formula, symmetry, method, magnetization M [μ_B/atom]
Ti2IrO6, No. 136, r2SCAN, 0.11
Ti5VCo4, No. 123, r2SCAN, 0.13
Na2CuScF7, No. 62, r2SCAN, 0.00
monoclinic TaTe2, No. 12, r²SCAN+rVV10, 0.00